Calculations on C5H13ClN2O (P21) with r2SCAN+rVV10 yield an average QTAIM atomic volume of C of 7.5 Å3, an average QTAIM atomic volume of H of 5.0 Å3, an average QTAIM atomic volume of O of 17.5 Å3, an average QTAIM atomic volume of N of 14.7 Å3 and an average QTAIM atomic volume of Cl of 33.4 Å3. With r2SCAN+rVV10, we obtain for Rb₃YBi₂S₆ (C2/m, no. 12) an average QTAIM atomic volume of Rb of 27.4 Å3, an average QTAIM atomic volume of Y of 14.8 Å3, an average QTAIM atomic volume of Bi of 22.2 Å3 and an average QTAIM atomic volume of S of 32.2 Å3. Calculations on LaSbS (P4/nmm) with r2SCAN+rVV10 yield an average QTAIM atomic volume of La of 21.4 Å3, an average QTAIM atomic volume of Sb of 29.3 Å3 and an average QTAIM atomic volume of S of 28.2 Å3. With r2SCAN meta-GGA, we obtain for AuIn3Sn (C2/m) an average QTAIM atomic volume of Au of 25.6 Å3, an average QTAIM atomic volume of In of 24.9 Å3 and an average QTAIM atomic volume of Sn of 27.9 Å3. With r2SCAN+U, we obtain for ZnCo₃(P₂O₇)₂ (P2₁/c, no. 14) an average QTAIM atomic volume of Zn of 10.5 Å3, an average QTAIM atomic volume of Co of 9.3 Å3, an average QTAIM atomic volume of P of 2.8 Å3 and an average QTAIM atomic volume of O of 13.2 Å3. With r2SCAN meta-GGA, we obtain for Pd₂AgBi (P4/mmm, no. 123) an average QTAIM atomic volume of Pd of 17.9 Å3, an average QTAIM atomic volume of Ag of 17.0 Å3 and an average QTAIM atomic volume of Bi of 20.5 Å3. With r2SCAN+U, we obtain for RaCo₂(PO₄)₂ (R3̄, no. 148) an average QTAIM atomic volume of Ra of 28.0 Å3, an average QTAIM atomic volume of Co of 8.7 Å3, an average QTAIM atomic volume of P of 2.8 Å3 and an average QTAIM atomic volume of O of 14.2 Å3. With r2SCAN meta-GGA, we obtain for ZrMo₂B₄ (Immm, no. 71) an average QTAIM atomic volume of Zr of 10.9 Å3, an average QTAIM atomic volume of Mo of 13.1 Å3 and an average QTAIM atomic volume of B of 8.7 Å3. Calculations on BaSr₃Sb₃ (P2₁3, no. 198) with r2SCAN+rVV10 yield an average QTAIM atomic volume of Ba of 29.1 Å3, an average QTAIM atomic volume of Sr of 21.8 Å3 and an average QTAIM atomic volume of Sb of 53.7 Å3. Calculations on Mg₆Zn₅In (P2/m, no. 10) with r2SCAN meta-GGA yield an average QTAIM atomic volume of Mg of 6.6 Å3, an average QTAIM atomic volume of Zn of 28.9 Å3 and an average QTAIM atomic volume of In of 35.6 Å3. Calculations on Cs₂Pb₃HgBr₈ (R3m, no. 160) with r2SCAN+rVV10 yield an average QTAIM atomic volume of Cs of 40.4 Å3, an average QTAIM atomic volume of Pb of 25.5 Å3, an average QTAIM atomic volume of Hg of 47.0 Å3 and an average QTAIM atomic volume of Br of 42.7 Å3. Calculations on Y4O4Se3 (Amm2) with r2SCAN meta-GGA yield an average QTAIM atomic volume of Y of 13.5 Å3, an average QTAIM atomic volume of O of 14.0 Å3 and an average QTAIM atomic volume of Se of 29.4 Å3. Calculations on Ba₂Pd₆AlB (R3̄m, no. 166) with r2SCAN meta-GGA yield an average QTAIM atomic volume of Ba of 24.3 Å3, an average QTAIM atomic volume of Pd of 21.6 Å3, an average QTAIM atomic volume of Al of 10.2 Å3 and an average QTAIM atomic volume of B of 7.6 Å3. With r2SCAN meta-GGA, we obtain for Ta₂Rh₅Ge (Pbam, no. 55) an average QTAIM atomic volume of Ta of 12.4 Å3, an average QTAIM atomic volume of Rh of 15.9 Å3 and an average QTAIM atomic volume of Ge of 12.8 Å3. Calculations on FeIr5Al4 (P4/mmm) with r2SCAN meta-GGA yield an average QTAIM atomic volume of Fe of 9.4 Å3, an average QTAIM atomic volume of Ir of 21.7 Å3 and an average QTAIM atomic volume of Al of 4.1 Å3. Calculations on Tl2SnS3 (C2/m) with r2SCAN+rVV10 yield an average QTAIM atomic volume of Tl of 28.9 Å3, an average QTAIM atomic volume of Sn of 18.1 Å3 and an average QTAIM atomic volume of S of 29.0 Å3.